DFT results

With r²SCAN shifted to the HSE06 gap, we obtain for monoclinic K₅NpO₆ (C2/m, No. 12) a n(589 nm) at 11° from the a axis of 1.83, a refractive index at 589 nm for light polarized along b of 1.83 and a refractive index at 32° from [001] at a wavelength of 589 nm of 1.85.
When unstrained Fe3Sn (D0_19, P63/mmc) is measured, the ordered moment is 2.27 μB (for Fe, 77 K). Calculations on D019 Fe₃Sn (+1.8% shear deformation between [112̄0] and [0001]) with HSE06 yield a density of states within about 0.2 eV of the Fermi energy of 0.306 states/eV per atom, a DOS spin polarization near EF of -21.47 %, a maximum atom-resolved spin moment of 3.077 Bohr magnetons, an elastic strain energy of 0.264 meV/atom and a shear stress component of 0.586 GPa.
Calculations on FeO (C2/m) with HSE06 yield a calculated energy band gap of 2.2 eV.
With r2SCAN, we obtain for tetragonal ScCo₂RhB (P4/mmm, No. 123) a magnitude of e²qQ/h at the Co site of 72.2 MHz, a highest zero-field quadrupole resonance frequency of the Co nuclei of 15.5 MHz, a Vzz at the Rh nucleus of -7.31 ×10²¹ V/m², an EFG asymmetry parameter η at the Rh site of 0.00, a Vzz at the B nucleus of 0.09 ×10²¹ V/m² and an EFG asymmetry parameter η at the B site of 0.00.
Calculations on PrAu2Al2 (P4/nmm) with r2SCAN yield a Pr 5d electron count per atom (filled states) of 2.2, a centre of gravity of the occupied Pr 5d states with respect to the Fermi energy of -2.19 eV, an Au 5d electron count per atom (filled states) of 9.6, a centre of gravity of the occupied Au 5d states with respect to the Fermi energy of -5.42 eV, an Al 3p electron count per atom (filled states) of 2.4 and a centre of gravity of the occupied Al 3p states with respect to the Fermi energy of -3.09 eV.
With r²SCAN with HSE06 band edges, we obtain for LaRu₂ on top of aluminum nitride (0001) (remark: this method failed its lab check) an n-SBH of 2.63 eV and a p-SBH of 2.98 eV.
With r²SCAN+U, we obtain for tetragonal BaTbMn₂O₅ (P4/nmm, No. 129) a bulk modulus B of 123 GPa.
With r2SCAN, we obtain for hexagonal LaNi₂Zn₃ (P6/mmm, No. 191) a bare conduction-electron plasma energy Ep of 5.15 eV, a lowest bare plasma energy over all polarisations of 3.91 eV, a ħω of the lowest plasmon of 12.21 eV, a localized surface plasmon resonance quality factor −ε1/ε2 at 633 nm of 0.31, a total solar absorptance of an opaque surface of 36 % and a light transmittance τv of a 10 nm layer of 31 %.
With r2SCAN, we obtain for B-type Ho₂O₃ a vibrational contribution to the free energy at 50 K of 56 meV/atom, a vibrational contribution to the free energy at 100 K of 54 meV/atom, a vibrational contribution to the free energy at 200 K of 42 meV/atom, a vibrational contribution to the free energy at 298 K of 22 meV/atom, a vibrational contribution to the free energy at 600 K of -76 meV/atom and a vibrational contribution to the free energy at 1000 K of -264 meV/atom.
With MACE-MPA-0 (machine-learned potential), we obtain for cubic LiPtSn (F4̄3m, No. 216) a volume of 20 Å^3/atom.
Calculations on tetragonal CaLu₂Au₃ (P4/mmm, No. 123) with PET-MAD-S 1.6 (machine-learned potential) yield a Voigt–Reuss–Hill shear modulus of 29.73 GPa, a Young's modulus (Voigt–Reuss–Hill average) of 78.28 GPa, an elastic stiffness coefficient c11 of 105.8 GPa, an elastic stiffness coefficient c12 of 54.39 GPa, an elastic stiffness coefficient c13 of 51.79 GPa and an elastic stiffness coefficient c33 of 112.8 GPa.
Calculations on tetragonal Ag₄SiTe₅ (I4, No. 79) with r²SCAN+rVV10 yield a centre of gravity of the occupied Te 5p states with respect to the Fermi energy of -3.05 eV.
With r²SCAN+rVV10 with HSE06 band edges, we obtain for the cesium (110) (Im3̄m)/Na₂PtO₂ (001) (Immm) interface (remark: this method failed a lab check: a barrier's change between two metals on one substrate) an n-SBH of 0.78 eV and a p-SBH of 2.41 eV.
When Ag (Fm-3m) is measured, the mean surface energy is 1.13 J/m². Calculations on 2H-Ag (101̄1) (10.9 Å thick layer) with PBEsol yield a surface formation energy of 1.1 J/m2.
With r2SCAN, we obtain for rhombohedral Li₃Ho₃ZrS₈ (R3̄m, No. 166) (remark: 4f levels left out) a distance to the convex hull of 0.0 meV/atom and a density of 4.52 g/cm^3.
Calculations on monoclinic C₁₀H₁₀N₄O₆Zn (P2₁/c, No. 14) with HSE06 yield a calculated energy band gap of 4.1 eV.